{"formula": "Ca₃Ag₂Sn", "sg": "P-3m1", "xc": "r2SCAN", "compression modulus [GPa]": 42}
{"formula": "BaAgZnF7", "sg": "P21/c", "xc": "r2SCAN", "compression modulus [GPa]": 59}
{"formula": "Ba₂RhIrGe₂", "sg": "P-4m2", "xc": "r2SCAN+rVV10", "compression modulus [GPa]": 33}
{"formula": "NiUO4", "sg": "Imma", "xc": "r2SCAN+U", "compression modulus [GPa]": 121}
{"formula": "Sc₈C₃P₄", "sg": "R-3m", "xc": "r2SCAN", "compression modulus [GPa]": 110}
{"formula": "YNiIn₂", "sg": "Cmcm", "xc": "r2SCAN", "compression modulus [GPa]": 89}
{"formula": "Ta₂Ni₃Se₈", "sg": "Pbam", "xc": "r2SCAN", "compression modulus [GPa]": 32}
{"formula": "BaLaAu₂", "sg": "Pmn2₁", "xc": "r2SCAN", "compression modulus [GPa]": 48}
{"formula": "Y₂Au₄ZnSi₃", "sg": "P-4m2", "xc": "r2SCAN", "compression modulus [GPa]": 124}
{"formula": "Zr₂S₃", "sg": "R-3", "xc": "r2SCAN", "compression modulus [GPa]": 80}
{"formula": "MgRu₆As₄", "sg": "P-6m2", "xc": "r2SCAN", "compression modulus [GPa]": 212}
{"formula": "W₇TeO₂₄", "sg": "P1", "xc": "r2SCAN", "compression modulus [GPa]": 54}